Simulation summary

With vdW-DF-C09, we obtain for CsOsF6 (cesium hexafluoroosmate(V)) (space group R-3m, rhombohedral) an enthalpy of formation of -2.4 eV per atom. Calculations on Al3W2Hf4C3 (space group C2/c, monoclinic) with r²SCAN yield a DOS at E_F with SOC of 0.29 per eV per atom and a cohesion energy calculated with SO coupling of 6.68 eV per atom. Calculations on As on Te's site in Cs2Te3 (space group Cmc21) (site 4a at 0 0.28 0.65, in the growth that favours it most) with r2SCAN+rVV10 with HSE06 band edges yield a formation energy at the VBM for charge state +1 of 0.33 eV, a formation energy at the VBM for charge state 0 of 0.49 eV and a formation energy at the VBM for charge state -1 of 1.62 eV. Calculations on SnSr4P (space group P4/mmm, tetragonal) with SevenNet-0 (machine-learned potential) yield an average volume per atom of 38 Å³/atom. Calculations on a Te-site vacancy in In2Te2Se (space group Cc, monoclinic) (site 4a at 0.15 0.28 0.9) with HSE (remark: further charges may be stable) yield a (+2/0) defect level above the top of the valence band of 0.52 eV, a (+2/0) defect level below the bottom of the conduction band of 1.17 eV, a (0/-2) defect level above the top of the valence band of 1.26 eV and a (0/-2) defect level below the bottom of the conduction band of 0.43 eV. With r2SCAN+rVV10, we obtain for PbSr3Cl8 (space group I4/mmm, tetragonal) an average volume per atom of 28 Å³/atom. With HSE, we obtain for CdHgCs2Cl6 (space group Fm-3m, cubic) a theoretical lowest direct bandgap of 1.74 eV, a theoretical electronic band gap E_g with SOC included of 1.71 eV and a theoretical minimum vertical band gap in the presence of SOC of 1.71 eV. With r2SCAN+rVV10, we obtain for the (10-12) face of BiIn2 (space group P63/mmc, hexagonal) a surface energy of 0.5 J/m^2. Calculations on C14H12CdN6O2S2 (space group P21/c, monoclinic) with r2SCAN+rVV10 yield a n(Cd 4d) per atom summed over filled states of 10, a mean energy of the filled cadmium 4d states measured from the valence band edge of -6.79 eV, a n(C 2p) per atom summed over filled states of 2.5, a mean energy of the filled carbon 2p states measured from the valence band edge of -5.05 eV, a n(O 2p) per atom summed over filled states of 4.7 and a mean energy of the filled oxygen 2p states measured from the valence band edge of -3.22 eV. Calculations on ZrFeSi2 (space group Cmce) with r²SCAN yield a bulk elastic modulus of 140 GPa. With r²SCAN, we obtain for KAsP2O7 (space group P21/c, monoclinic) a mass per unit volume of 2.67 g/cm3, an E_hull (compound itself excluded from the hull) of 23 meV atom⁻¹ and an E_coh of 4.87 eV per atom. With r2SCAN with spin–orbit coupling, we obtain for LaTeF (space group P4/nmm) an energy separation between the VBM and the split-off band of 0.83 eV, a spin-orbit-induced spin splitting in the valence band of 0.00 meV, a valence-band linear Rashba/Dresselhaus spin-splitting coefficient of 0.00 eV Å, a conduction-band spin splitting of 0.00 meV and a spin-splitting coefficient α_CB of 0.00 eV Å. With r²SCAN, we obtain for BaCu2F8 (space group I-4) a stiffness coefficient c16 of -0.8 GPa. Calculations on Sn6P2TeSe3 (space group C2/m, monoclinic) with HSE yield a theoretical electronic band gap E_g with SOC included of 0.00 eV. With HSE06 with spin–orbit coupling, we obtain for hole transport in orthorhombic germanium disulfide (remark: The holes are so heavy that they may hop rather than move in bands, which the calculation assumes) a maximum PF/τ at room temperature of 10 ×10¹⁰ W/(m K² s), a maximum PF/τ at 600 K of 13 ×10¹⁰ W/(m K² s) and a maximum PF/τ at 900 K of 14 ×10¹⁰ W/(m K² s). With r2SCAN+rVV10, we obtain for ZnTlKCl6 (space group P312, trigonal) an electron effective mass in the ab plane of 1.0 m_0 and an electron effective mass along the c axis of 1.1 m_0. Calculations on W2CaSi2C (space group P4/mmm, tetragonal) with r²SCAN yield an interband part of Im ε(ω) at a photon energy of 0.5 eV of 22, an interband part of Im ε(ω) at a photon energy of 0.75 eV of 20, an interband part of Im ε(ω) at a photon energy of 1 eV of 21, an interband part of Im ε(ω) at a photon energy of 1.25 eV of 21, an interband part of Im ε(ω) at a photon energy of 1.5 eV of 22 and an interband part of Im ε(ω) at a photon energy of 2 eV of 22. Calculations on PdGeO4 (space group C2/m) (at 600 K) with r2SCAN+rVV10 yield a 50% thermal conductivity accumulation frequency of 99 1/cm and a 90% thermal conductivity accumulation frequency of 255 1/cm. With MACE-MPA-0 (machine-learned potential), we obtain for FePdS2 (space group P-6m2) an average volume per atom of 15 Å³/atom. Calculations on SnGeS3 (space group R-3) with LDA yield a C44 of 31.13 GPa and a ν_VRH of 0.318. With r2SCAN with spin–orbit coupling, we obtain for CuLa4LiO8 (space group Cmmm, orthorhombic) (remark: The undoped crystal's own electrons and holes change the coefficient by 10 μV/K or more up to 10¹⁹ per cm³ at 900 K, and the second set's often at heavier doping and lower temperature too. Those values hang on the gap, and on giving electrons and holes the same relaxation time. r2SCAN usually makes a gap too narrow. HSE06 gives these bands a gap of 2.64 eV) a thermopower S (undoped, T = 600 K) of 43 μV K⁻¹ and a thermopower S (undoped, T = 900 K) of -72 μV K⁻¹. Calculations on ZrTi5Ir6 (space group Immm) with r²SCAN yield a worst-axis ρ_0λ of 21.4 ×10⁻¹⁶ Ω m². With r²SCAN, we obtain for Ti4ON (space group I41md, tetragonal) an interband part of Im ε(ω) at a photon energy of 3 eV of 13 and an interband part of Im ε(ω) at a photon energy of 5 eV of 7.9. With r2SCAN+rVV10, we obtain for C16H16Cl2GaNO3 (space group P-1) an energy above the convex hull of 261 meV atom⁻¹, an E_coh of 4.83 eV per atom and a mass per unit volume of 1.73 g/cm3.